Zr$_3$GaN in Cmcm, orthorhombic by DFT-r2SCAN → phonon energy below which half of the resistivity at 77 K lies 18 meV
CaMgAg in Pnma, orthorhombic by DFT-r2SCAN → phonon energy below which half of the resistivity at 77 K lies 9.4 meV
Ca2In in Pnma by DFT-r2SCAN → phonon energy below which half of the resistivity at 77 K lies 7.0 meV
YPd$_5$Al$_2$ in I4/mmm, tetragonal by DFT-r2SCAN → phonon energy below which half of the resistivity at 77 K lies 14 meV